compound & symmetry & case & functional & result \\
\hline
Hf$_{6}$CN & P$\bar{3}$1c & - & r²SCAN & absorption cross section per particle volume (C$_{abs}$/V) for a small sphere immersed in water, 400 to 700 nm 16 μm²/μm³; absorption cross section per particle volume (C$_{abs}$/V) for a small sphere immersed in water, 700 to 1350 nm 5.8 μm²/μm³ \\
AgInGeSe4 & I-4 & holes & r²SCAN+SOC & maximum power factor divided by relaxation time at 300 K with a Seebeck coefficient magnitude of at least 100 μV/K 18 ×10¹⁰ W/(m K² s) \\